First-principles data

We ran time-dependent r²SCAN on Tc2N in P63/mmc and found that its main EELS peak energy (TDDFT) is 30.0 eV.
We ran time-dependent r²SCAN on TbZrB4 in P6/mmm and found that its main EELS peak energy (TDDFT) is 19.7 eV.
We ran time-dependent r²SCAN on orthorhombic ruthenium iridium oxide RuIrO4 in Cmmm and found that its main EELS peak energy (TDDFT) is 32.1 eV.